First-principles data

Q: What does r2SCAN give for RhSbSe (space group Pca21)?
A: The Rh 4d orbital occupancy per atom is 8.3, the occupied Rh 4d band centre relative to the VBM is -2.33 eV, the Sb 5s orbital occupancy per atom is 1.6, the occupied Sb 5s band centre relative to the VBM is -9.15 eV, the Sb 5p orbital occupancy per atom is 3.0 and the occupied Sb 5p band centre relative to the VBM is -3.20 eV.

Task: estimate the r2SCAN result for Pd14SnSb (space group P4/mmm).
Answer: Sb 5s orbital occupancy per atom 1.5, EF-referenced center of mass of the occupied Sb 5s partial DOS -10.32 eV, Sb 5p orbital occupancy per atom 3.0 and EF-referenced center of mass of the occupied Sb 5p partial DOS -4.94 eV